Calculations on Mo2CrLiO8 (P-1, No. 2) with r2SCAN+U yield a hull distance of 0.0 meV per atom and a ρ of 4.03 g/cm^3.

Calculations on rubidium copper trichloride (C2/c, No. 15) with r2SCAN+U+rVV10 yield a hull distance of 0.0 meV per atom and a ρ of 3.43 g/cm^3.

Calculations on La2GeBr2 (P-3m1, No. 164) with r2SCAN+rVV10 yield a hull distance of 0.0 meV per atom, a cohesive energy per atom of 4.83 eV per atom and a ρ of 5.09 g/cm^3.

Calculations on orthorhombic ytterbium(III) fluoride with r2SCAN meta-GGA yield a hull distance of 0.0 meV per atom, a cohesive energy per atom of 5.29 eV per atom, a ρ of 8.08 g/cm^3 and an E_form (SOC) of -4.153 eV per atom. Measurements on it find a density of 8.168 g/cm³ (orthorhombic YF3 type, X-ray density, X-ray diffraction) and a formation enthalpy of -1655 kJ/mol.

With r2SCAN meta-GGA, we obtain for PuPtNaO6 (P-31c, No. 163) a hull distance of 110 meV per atom, a cohesive energy per atom of 4.69 eV per atom, a ρ of 7.58 g/cm^3 and an E_form (SOC) of -1.764 eV per atom.

With r2SCAN+rVV10, we obtain for In2Ca3Cl8 (C2/m, No. 12) a hull distance of 49 meV per atom, a cohesive energy per atom of 3.93 eV per atom and a ρ of 2.57 g/cm^3.

With r2SCAN+U, we obtain for FeRbAs2O7 (P-1, No. 2) a hull distance of 0.0 meV per atom and a ρ of 4.10 g/cm^3.

Calculations on CeAgKCl6 (P-31c, No. 163) with r2SCAN+rVV10 yield a hull distance of 28 meV per atom, a cohesive energy per atom of 3.75 eV per atom and a ρ of 3.05 g/cm^3.

With r2SCAN meta-GGA, we obtain for Pt2Li6O7 (P-1, No. 2) a hull distance of 52 meV per atom, a cohesive energy per atom of 4.26 eV per atom, a ρ of 6.23 g/cm^3 and an E_form (SOC) of -1.557 eV per atom.

With r2SCAN+U, we obtain for GaCuLaSrO5 (Cm, No. 8) a hull distance of 9 meV per atom and a ρ of 5.97 g/cm^3.

With r2SCAN+U, we obtain for Rb2KV2F7 (I4/mmm) a hull distance of 2 meV per atom and a ρ of 3.87 g/cm^3.

Calculations on PtI3Br (Cc) with r2SCAN+rVV10 yield a hull distance of 7 meV per atom, a cohesive energy per atom of 2.60 eV per atom, a ρ of 6.62 g/cm^3 and an E_form (SOC) of -0.191 eV per atom.

Calculations on AgNa2SbCl6 (R3, No. 146) with r2SCAN+rVV10 yield a hull distance of 30 meV per atom, a cohesive energy per atom of 3.01 eV per atom, a ρ of 3.22 g/cm^3 and an E_form (SOC) of -1.398 eV per atom.

Calculations on CsTaPS6 (P21/c) with r2SCAN+rVV10 yield a hull distance of 0.0 meV per atom, a cohesive energy per atom of 4.37 eV per atom, a ρ of 3.79 g/cm^3 and an E_form (SOC) of -0.913 eV per atom.

Calculations on NiRb2Br2Cl2 (Cmmm, No. 65) with r2SCAN+U+rVV10 yield a hull distance of 147 meV per atom and a ρ of 3.23 g/cm^3.

Calculations on NiSr2Ba6 (Fm-3m, No. 225) with r2SCAN meta-GGA yield a hull distance of 34 meV per atom, a cohesive energy per atom of 2.27 eV per atom and a ρ of 3.40 g/cm^3.

Calculations on VFeO3 (P2_1/c, No. 14) with r2SCAN+U yield a hull distance of 34 meV per atom and a ρ of 4.81 g/cm^3.

With r2SCAN meta-GGA, we obtain for InNpO6H2 (P-1, No. 2) a hull distance of 63 meV per atom, a cohesive energy per atom of 4.77 eV per atom, a ρ of 6.40 g/cm^3 and an E_form (SOC) of -1.954 eV per atom.

With r2SCAN+rVV10, we obtain for ZnGdFrPo3 (Cmcm, No. 63) a hull distance of 0.0 meV per atom, a ρ of 7.62 g/cm^3 and an E_form (SOC) of -0.932 eV per atom.

Calculations on La(CO3)(OH) (P212121) with r2SCAN meta-GGA yield a hull distance of 0.0 meV per atom, a cohesive energy per atom of 5.96 eV per atom and a ρ of 4.46 g/cm^3.

With r2SCAN meta-GGA, we obtain for BiSF (P6_3mc, No. 186) a hull distance of 61 meV per atom, a cohesive energy per atom of 3.38 eV per atom, a ρ of 6.61 g/cm^3 and an E_form (SOC) of -1.204 eV per atom.

Calculations on Sr10Mg2Fe3Mo5O30 (P-1) with r2SCAN+U yield a hull distance of 5 meV per atom and a ρ of 5.52 g/cm^3.

With r2SCAN meta-GGA, we obtain for Ti3La2Li2O10 (I4/mmm, No. 139) a hull distance of 15 meV per atom, a cohesive energy per atom of 6.50 eV per atom and a ρ of 5.06 g/cm^3.

Calculations on zinc selenate (Pnma, No. 62) with r2SCAN meta-GGA yield a hull distance of 0.0 meV per atom, a cohesive energy per atom of 3.59 eV per atom and a ρ of 4.63 g/cm^3.

Calculations on cobalt(II) tantalate (P4_2/mnm, No. 136) with r2SCAN+U yield a hull distance of 0.0 meV per atom, a ρ of 8.31 g/cm^3 and an E_form (SOC) of -2.811 eV per atom.

Calculations on titanium(IV) sulphate (R3, No. 146) with r2SCAN meta-GGA yield a hull distance of 13 meV per atom, a cohesive energy per atom of 4.89 eV per atom and a ρ of 2.69 g/cm^3.

Calculations on AgSc(SO4)2 (C2/m) with r2SCAN meta-GGA yield a hull distance of 15 meV per atom, a cohesive energy per atom of 4.83 eV per atom and a ρ of 3.48 g/cm^3.

Calculations on Hf3Pt4Bi2Sb2 (I-42m) with r2SCAN meta-GGA yield a hull distance of 21 meV per atom, a cohesive energy per atom of 5.52 eV per atom, a ρ of 12.6 g/cm^3 and an E_form (SOC) of -0.809 eV per atom.

With r2SCAN+rVV10, we obtain for NaCs2GeCl5 (Cmc2_1, No. 36) a hull distance of 67 meV per atom, a cohesive energy per atom of 3.30 eV per atom and a ρ of 3.19 g/cm^3.

With r2SCAN meta-GGA, we obtain for apatite-type Sr5As3O12F a hull distance of 0.0 meV per atom, a cohesive energy per atom of 5.17 eV per atom and a ρ of 4.51 g/cm^3.

Calculations on Bi3SmS6 (P2_1/m, No. 11) with r2SCAN+rVV10 (remark: 4f levels left out) yield a hull distance of 7 meV per atom, a ρ of 6.35 g/cm^3 and an E_form (SOC) of -0.862 eV per atom.

With r2SCAN meta-GGA, we obtain for antiperovskite trisodium oxybromide a hull distance of 0.0 meV per atom, a cohesive energy per atom of 3.04 eV per atom and a ρ of 2.93 g/cm^3.